Calculated properties

Calculations on FeCo2Pd (P4mm) with WC (remark: another spin order may be lower) yield a total spin moment of 6.50 μB/formula unit. Calculations on CoAu2InSn (P3m1) with LDA (VWN) (remark: another spin order may be lower) yield a total spin moment of 1.4 μB/formula unit. With r²SCAN, we obtain for HoFe3B2 (P6/mmm, hexagonal) (remark: other calculations of this phase find no net moment) a total spin moment of 8.81 μB/formula unit. Calculations on Cr2OSeBr2 (Pmm2) with GGA-PBE (remark: another spin order may be lower) yield a total spin moment of 6.00 μB/formula unit. Calculations on Rb2Mn8O17 (C2/m, monoclinic) with PBE+U (remark: another spin order may be lower) yield a total spin moment of 24.00 μB/formula unit. Calculations on RbU(BO3)2 (R-3, rhombohedral) with r²SCAN+U yield a total spin moment of 0.00 μB/formula unit. With r²SCAN, we obtain for quartz-type gallium(III) phosphate a total spin moment of 0.00 μB/formula unit. With r²SCAN+rVV10, we obtain for TlGaAlF7 (C2/m) a total spin moment of 0.00 μB/formula unit.